Computed values

Compound & Space group & System & Theory & Remark & Result \\
\hline
SrAgSi3 & #107 & - & r²SCAN & - & Sr 4d projected DOS at the Fermi level (states/eV per Sr atom) 0.13; Ag 4d projected DOS at the Fermi level (states/eV per Ag atom) 0.047; Si 3p projected DOS at the Fermi level (states/eV per Si atom) 0.23 \\
C2/m MgV2O6 (001) covered by P-1 HfZrO4 (101) [baddeleyite (-101)] & - & - & r2SCAN+rVV10 with HSE06 band edges & - & barrier height for holes going from HfZrO4 to MgV2O6 0.27 eV; barrier height for electrons going from MgV2O6 to HfZrO4 1.65 eV \\
Ca2Ni5Cu5 & #47 & - & r²SCAN & - & Ca 3d projected DOS at the Fermi level (states/eV per Ca atom) 0.098; Ni 3d projected DOS at the Fermi level (states/eV per Ni atom) 0.73; Cu 3d projected DOS at the Fermi level (states/eV per Cu atom) 0.10 \\
rock-salt CaS & Fm-3m & S vacancy & r2SCAN with HSE06 band edges & further charges may be stable & number of unpaired spins in charge state +2 0.00; number of unpaired spins in charge state +1 1; number of unpaired spins in charge state 0 0.00 \\
cubic zinc thioindate & #227 & holes & r2SCAN + spin-orbit coupling & - & S (300 K, doping 1e+18 cm⁻³) 751 uV/K; S (300 K, doping 1e+19 cm⁻³) 553 uV/K; S (300 K, doping 1e+20 cm⁻³) 355 uV/K; S (300 K, doping 1e+21 cm⁻³) 161 uV/K \\
Li2UCl6 & #163 & - & r2SCAN+rVV10 & - & n(U 6d) per atom summed over filled states 2.2; n(U 5f) per atom summed over filled states 2.8; band center ε_5f − E_VBM of occupied U states -0.96 eV; n(Cl 3p) per atom summed over filled states 5.4; band center ε_3p − E_VBM of occupied Cl states -3.31 eV \\
YIr4Ge6 & I-42m & neutral Y interstitial, 33-atom cell, from the pure elements & HSE06 & doubtful: it includes the strain energy of another functional's geometry & E_f 0.93 eV \\
Ge7Si9 (001) surface & #6 & top layer Ge2Si2, then GeSi3, Ge3Si, GeSi3, Ge2Si2 and GeSi3, from the bulk band edges & r²SCAN & - & E_vac − E_CBM 4.39 eV \\
Sr3Pt4Ge2 & #12 & - & PBEsol & - & theoretical VBM–CBM gap 0.00 eV \\
Nd2Ga2Sb (01-18) surface & #166 & - & r²SCAN & - & specific surface energy 1.06 J m-2 \\
Fm-3m CsF (100)/Fm-3m NaBr (100) junction & - & - & r2SCAN+rVV10 & - & W_sep 0.279 J m-2; shortest nearest-neighbor distance across the interface 2.57 Å; interfacial dipole -2.92 eV \\
La5Si2B8 & #127 & - & r²SCAN & - & unscreened free-carrier plasma energy ħω_p 2.46 eV; smallest principal Drude plasma energy ħω_p 0.99 eV; first (lowest) plasmon energy 14.53 eV; solar absorptivity of the opaque material 52 %; visible light transmittance of a 10 nm film 30 %; energy width ΔE of the hyperbolic window 0.00 eV \\